crystal, symmetry, functional, remark, result
Li3Au, Fm-3m, PBEsol, doubtful, unit cell volume 239.5 Å³; number of atoms in the cell 16; volume per atom 14.97 Å³
perovskite CaRhO3, Pnma, r2SCAN, -, unit cell volume 225.2 Å³; number of formula units Z 4; volume per atom 11.26 Å³
mercury gallium telluride (HgGa2Te4), C2/m, r2SCAN+rVV10, -, unit cell volume (Z = 2) 441.1 Å³
CoInF7, C2221, r2SCAN+U+rVV10, -, unit cell volume (Z = 4) 434.5 Å³
Sc4AsS3, Cmmm, r2SCAN, -, unit cell volume (Z = 2) 294.4 Å³
In13C2, R-3m, HSE06, -, unit cell volume (hexagonal axes) 1280 Å³; number of atoms in the cell 45; volume per atom 28.46 Å³
NbW2S6, Cm, r2SCAN+rVV10, -, unit cell volume 331.7 Å³; number of atoms in the cell 18
BeSiAsP, I2_12_12_1, r2SCAN, -, unit cell volume 284.6 Å³; number of atoms in the cell 16; volume per atom 17.79 Å³
SnSi11, C2, LDA, doubtful: it relaxed to a cell whose proportions differ from the given one's by over 8%, unit cell volume (Z = 2) 498.2 Å³
Ta2Nb4CN2, C2, r2SCAN, -, unit cell volume (Z = 2) 244.1 Å³
Cs5AgBr4, I4/mmm, PBEsol, -, unit cell volume 945.0 Å³; number of formula units Z 2
La2FeTiS6, Fm-3m, MACE-MPA-0 (machine-learned potential), -, unit cell volume (Z = 4) 817.8 Å³